First-principles data

DFT (r2SCAN) gives BaAg6Al2 (space group C2/m) a unit-cell volume (Z = 2) of 389.3 Å³ and a volume per atom of 21.63 Å³.
DFT-PBE gives NdMn2BP (space group Cmcm) a unit-cell volume (Z = 4) of 288.6 Å³ and a volume per atom of 14.43 Å³.